Sn8PbGe [P4/m] | MS-PBEl | volume of the unit cell (10 atoms): 264.0 Å³
TiAg2 [P6/mmm] | PET-OMAD-S (machine-learned potential) | unit cell volume: 49.50 Å³ | number of formula units Z: 1 | volume per atom: 16.50 Å³
Ba3Si4B4O17 [#2] | r2SCAN meta-GGA | unit-cell volume (Z = 1): 345.0 Å³
Ca2SCl2 [R-3m] | vdW-DF-C09 | conventional cell volume (hexagonal axes, Z = 3): 372.8 Å³
rhombohedral LN [#161] | DFT-LDA | volume of the conventional unit cell (hexagonal axes, Z = 6): 305.0 Å³
YSc2Au3Sb4 [I-42d] | r2SCAN+rVV10 | cell volume V (40 atoms): 909.6 Å³
ScNi2Pt2Au [#44] | r2SCAN meta-GGA | cell volume (12 atoms): 179.3 Å³
LaIr2Al3 [#191] | DFT (PBEsol) | conventional cell volume: 106.6 Å³ | number of atoms in the cell: 6
RbNa2Mn3P3 [#129] | r2SCAN meta-GGA | volume of the unit cell (18 atoms): 386.1 Å³ | volume per atom: 21.45 Å³
Zn4SnGeO8 [F-43m] | DFT (PBEsol) | unit-cell volume: 615.5 Å³ | number of formula units Z: 4
Sc5RhZn4 [#123] | DFT (PBEsol) | volume of the unit cell (Z = 1): 175.3 Å³ | volume per atom: 17.53 Å³
YScZr6Cu4 [#107] | PET-OMat-S (machine-learned potential) | conventional cell volume: 479.3 Å³ | number of formula units Z: 2 | volume per atom: 19.97 Å³
ZrTa3B4 [#25] | DFT (PBEsol) | unit cell volume (8 atoms): 92.62 Å³
Mn2CoZn [#123] | r2SCAN meta-GGA | unit cell volume (8 atoms): 104.0 Å³
rock-salt strontium telluride | B3LYP | unit cell volume (Z = 4): 313.4 Å³
HfTaNbC3 [#44] | r2SCAN meta-GGA | unit-cell volume: 138.7 Å³ | number of atoms in the cell: 12
LaY2Pt [#62] | r2SCAN meta-GGA | volume of the unit cell: 475.2 Å³ | number of atoms in the cell: 16
La2CuGe2 [#12] | r2SCAN meta-GGA | volume of the conventional unit cell: 478.0 Å³ | number of atoms in the cell: 20
Ca2HgO3 [#71] | HSE06 hybrid DFT | volume of the conventional unit cell: 166.8 Å³ | number of formula units Z: 2
KInC2O6 [#148] | TM | cell volume V (hexagonal axes, Z = 3): 395.0 Å³
IrPtCu [#12] | DFT (PBEsol) | unit-cell volume: 164.3 Å³ | number of atoms in the cell: 12
TlAgS [Pnma] | r2SCAN meta-GGA | unit cell volume (12 atoms): 291.6 Å³
rock-salt lanthanum monoselenide | PET-OMAD-S (machine-learned potential) | conventional cell volume (Z = 4): 218.2 Å³
Hf3SiO4 [#44] | DFT (PBEsol) | volume of the conventional unit cell: 194.0 Å³ | number of formula units Z: 2 | volume per atom: 12.13 Å³
MgPb5 [#189] | r2SCAN meta-GGA | volume of the conventional unit cell (Z = 1): 177.3 Å³ | volume per atom: 29.55 Å³
Hf8Zr4AlGa3 [#42] | r2SCAN meta-GGA | unit cell volume: 1320 Å³ | number of formula units Z: 4
In2GaAlSe6 [R3] | RPBE | conventional cell volume (hexagonal axes): 759.6 Å³ | number of atoms in the cell: 30
Ta3Co3Rh2 [#38] | r2SCAN+rVV10 | cell volume (16 atoms): 219.6 Å³
HfZrSiGe [#25] | PET-OMAD-S (machine-learned potential) | unit cell volume: 143.6 Å³ | number of formula units Z: 2 | volume per atom: 17.94 Å³
ScPb [#63] | DFT (PBEsol) | unit cell volume: 195.7 Å³ | number of formula units Z: 4
Ba4AlInSn2P2 [#6] | PET-OMAD-S (machine-learned potential) | unit-cell volume: 345.1 Å³ | number of formula units Z: 1
Cs2Cu2TiSe4 [#132] | r2SCAN+rVV10 | volume of the conventional unit cell: 483.3 Å³ | number of atoms in the cell: 18